First-principles data

formula, space group, functional, result
YBiO2I2, P4mm, HSE06+D3(BJ), unit-cell volume (Z = 1) 136.7 Å³; volume per atom 22.79 Å³
Hf2GeN, P63/mmc, GGA-PBEsol, unit-cell volume (8 atoms) 119.3 Å³